Calculated properties

When hexagonal KBaSb (space group P63/mmc) is calculated with r²SCAN+rVV10, the cell volume (Z = 2) is 229.5 Å³ and the volume per atom is 38.25 Å³.
We ran EAM (force field) on orthorhombic Zr5Al (space group Cmmm) and found that its cell volume is 272.3 Å³ and its number of atoms in the cell is 12.
We ran hybrid DFT (HSE06) on tetragonal HfZrSn (space group P4/nmm) and found that its unit cell volume is 136.1 Å³ and its number of atoms in the cell is 6.
We ran DFT (PBEsol) on B1 KF and found that its unit-cell volume (Z = 4) is 147.6 Å³.
We ran DFT (PBEsol) on CuTl3As2Se2 (space group P-4m2) and found that its unit-cell volume (Z = 1) is 221.4 Å³ and its volume per atom is 27.68 Å³.
When monoclinic BiCoSb14Te24 (space group Cm) is calculated with r²SCAN+rVV10, the cell volume V is 2580 Å³ and the number of formula units Z is 2.
We ran DFT (r2SCAN) on orthorhombic MgCdZn2O4 (space group Amm2) and found that its volume of the conventional unit cell is 215.8 Å³, its number of atoms in the cell is 16 and its volume per atom is 13.49 Å³.
When hexagonal HfN (space group P63/mmc) is calculated with PET-MAD-S 1.6 (machine-learned potential), the cell volume V is 45.99 Å³, the number of atoms in the cell is 4 and the volume per atom is 11.50 Å³.